r²SCAN+rVV10 predicts that non-crystalline Si27.3Y7.7La3.5O41.8N19.7 (remark: a learned potential made the glass; this method failed its lab check; its conductivities tend to be low) has an Allen–Feldman thermal conductivity κAF at 300 K of 0.786 W/mK and a thermal diffusivity κ/(ρc) at 300 K of 0.392 mm²/s.